First-principles data

Bi1 Fe13 Pr6 in I4/mcm by DFT (r2SCAN) -> total moment (4f moments not included) 0.00 μB per formula unit